Crystal; Space group; Theory; Remark; Result
Co3Ir; Imm2, no. 44; PBEsol; -; net moment per formula unit 5.04 μB
Sr2Rh12Sn7; P-6; r2SCAN; -; total magnetic moment 0.00 μB per formula unit
CoFe3; P4/mmm, no. 123; r2SCAN+rVV10; -; total magnetic moment per formula unit 9.73 μB
Fe5NiGa6; Cmmm; r2SCAN; -; magnetic moment 2.39 μB per formula unit
Ir2VTeSe5; Cm, no. 8; N12; another spin order may be lower; net magnetic moment 1.35 μB/formula unit
Ni2Si3B; R3m, no. 160; r2SCAN; -; net moment 0.00 μB/formula unit
Rh5Ir3; P4/mmm; r2SCAN; -; magnetic moment 0.00 μB per formula unit
Zn4FeSc2Ge2; I4/mmm, no. 139; PBEsol+SOC; another spin order may be lower; net magnetic moment 1.83 μB/formula unit
SnAg2Co3; C2/m, no. 12; PBEsol; another spin order may be lower; net moment m per formula unit 4.95 μB
SnHfCa2O6; P2_1/c, no. 14; r2SCAN; -; total moment μ_tot 0.00 μB per formula unit
B6N; R-3m, no. 166; r2SCAN; -; magnetic moment per formula unit 0.00 μB
FeMnGe; P6_3/mmc, no. 194; r2SCAN; other calculations of this phase find no net moment; magnetic moment 4.67 μB/formula unit
Cs4Ce3ThTe8; R-3m; r2SCAN+rVV10; -; total magnetic moment 1.26 μB/formula unit
CrCdS2; I2_12_12_1, no. 24; r2SCAN; -; magnetic moment per formula unit 4.0 μB
α-GeSe; Pnma; vdW-DF-cx; -; magnetic moment 0.00 μB per formula unit
cadmium chromium sulfide thiospinel; -; r2SCAN; -; total spin moment 6.00 μB per formula unit
Rh3CoO6; R3m, no. 160; r2SCAN+U; the magnetic order is undecided; net moment m per formula unit 0.75 μB
Y3CSe; C2/c, no. 15; r2SCAN; -; total magnetic moment 0.18 μB/formula unit
MoRbBr6; R-3m, no. 166; BEEF-vdW; -; magnetic moment 1.00 μB/formula unit
Os2GdB2; Fddd, no. 70; r2SCAN; -; net moment per formula unit 6.97 μB
Ta2Mn5O12; R-3, no. 148; r2SCAN; -; magnetic moment 0.00 μB/formula unit
Al2Ru3Mo5; P4/mmm, no. 123; r2SCAN; -; net magnetic moment 0.00 μB per formula unit
GaAlBr4; I-42m; r2SCAN+D4; -; net moment m per formula unit 0.00 μB
Ni9TaSb2; P4/mmm, no. 123; PBEsol; -; magnetic moment 0.00 μB per formula unit